| compound | space group | theory | result |
|---|---|---|---|
| Cr3Si-type Nb₃Sb | - | PET-OMat-S (machine-learned potential) | unit cell volume (8 atoms) 150.5 Å³ |
| NbW4 | C2/m | PBEsol | unit cell volume 159.7 Å³; number of formula units Z 2 |
| Sn₄MoHf | I4/mcm, no. 140 | r2SCAN | unit cell volume (Z = 4) 543.8 Å³ |
| CoRhF6 | R-3 | r2SCAN | unit cell volume (hexagonal axes) 284.2 Å³; number of atoms in the cell 24; volume per atom 11.84 Å³ |
| IrBaP | Cmce, no. 64 | r2SCAN+rVV10 | unit cell volume (24 atoms) 586.1 Å³; volume per atom 24.42 Å³ |
| CrTl₂Cl₄ | Cmce, no. 64 | r2SCAN+rVV10 | unit cell volume (28 atoms) 760.5 Å³ |
| Ba₄AsI₂Cl | P2/m, no. 10 | r2SCAN+rVV10 | unit cell volume (Z = 1) 305.4 Å³ |
| rutile tin(IV) oxide | - | MS2 | unit cell volume (6 atoms) 74.04 Å³ |